Calculated properties

We ran r2SCAN+rVV10 on monoclinic Cu<sub>2</sub>ZrTe<sub>3</sub> (copper zirconium telluride) (space group #12) and found that its mean Bader charge (Cu) is 0.11 e, its mean Bader charge (Zr) is 1.71 e and its mean Bader charge (Te) is -0.64 e.

We ran r²SCAN on Rh2PdIn3 (space group P4/mmm) and found that its mean Bader charge (Rh) is -0.70 e, its mean Bader charge (Pd) is -0.60 e and its mean Bader charge (In) is 0.66 e.

When rhombohedral Ca<sub>4</sub>CoO<sub>6</sub> (calcium cobalt oxide) (space group #167) is calculated with r2SCAN+U, the mean Bader charge (Ca) is 1.56 e, the mean Bader charge (Co) is 1.58 e and the mean Bader charge (O) is -1.30 e.

We ran r2SCAN+rVV10 on Sr3I5Br (space group P2/m) and found that its mean Bader charge (Sr) is 1.57 e, its mean Bader charge (I) is -0.78 e and its mean Bader charge (Br) is -0.81 e.

When diamond-cubic Ge (space group Fd-3m) is calculated with r²SCAN, the mean Bader charge (Ge) is 0.00 e.

When monoclinic K<sub>3</sub>CuNi<sub>2</sub>F<sub>9</sub> (potassium copper nickel fluoride) (space group #12) is calculated with r2SCAN+U, the mean Bader charge (K) is 0.90 e, the mean Bader charge (Cu) is 1.45 e, the mean Bader charge (Ni) is 1.49 e and the mean Bader charge (F) is -0.79 e.

When orthorhombic Mn-Pd-Ag compound Mn<sub>4</sub>Pd<sub>5</sub>Ag (space group #47) is calculated with r²SCAN, the mean Bader charge (Mn) is 0.81 e, the mean Bader charge (Pd) is -0.65 e and the mean Bader charge (Ag) is 0.01 e.

When TlSrF5 (space group C2/c) is calculated with r²SCAN, the mean Bader charge (Tl) is 1.97 e, the mean Bader charge (Sr) is 1.75 e and the mean Bader charge (F) is -0.74 e.

We ran r2SCAN+rVV10 on monoclinic InNpI<sub>4</sub> (indium neptunium iodide) (space group #15) and found that its mean Bader charge (In) is 0.65 e, its mean Bader charge (Np) is 1.80 e and its mean Bader charge (I) is -0.61 e.

We ran r²SCAN on ScTi3Ga3 (space group P63/m) and found that its mean Bader charge (Sc) is 1.42 e, its mean Bader charge (Ti) is 0.67 e and its mean Bader charge (Ga) is -1.14 e.

When shirokshinite (K<sub>0.5</sub>Na<sub>0.5</sub>MgSi<sub>2</sub>O<sub>5</sub>F) is calculated with r²SCAN, the mean Bader charge (K) is 0.91 e, the mean Bader charge (Na) is 0.87 e, the mean Bader charge (Mg) is 1.77 e, the mean Bader charge (Si) is 3.33 e, the mean Bader charge (O) is -1.69 e and the mean Bader charge (F) is -0.91 e.

We ran r²SCAN on tetragonal Y<sub>2</sub>Pd<sub>4</sub>InSi<sub>3</sub> (yttrium palladium indium silicide) (space group #115) and found that its mean Bader charge (Y) is 1.80 e, its mean Bader charge (Pd) is -1.08 e, its mean Bader charge (In) is 0.38 e and its mean Bader charge (Si) is 0.11 e.